## CuMg4Mo6N12 in #149, double counting: fixed, bands: r2scan, kelvin: 600
r2SCAN+DMFT at 600 K with a fixed double counting, paramagnetic results
band gap of the paramagnetic state from DMFT: 0.0 eV
DMFT mass renormalization: 1.11
DMFT electronic specific heat coefficient per formula unit: 12.0 mJ/(mol K²)
largest persistent on-site moment along one axis in the paramagnetic DMFT solution: 0.12 μ_B
largest equal-time local moment along one axis in DMFT: 0.68 μ_B